## FeMoCl6 [Cc]
r²SCAN+rVV10 results
total magnetic moment: 2.0 μB per formula unit

## monoclinic Mn2CAs2O2 [#12]
r²SCAN+rVV10 results
total magnetic moment: 0.00 μB per formula unit